Compound	Space group	Case	Theory	Remark	Binding energy E_b of one inserted S atom [eV]
orthorhombic Ti₃RhN	Cmcm	interstitial S atom (Sᵢ)	r2SCAN	sensitive to the k-mesh	-0.28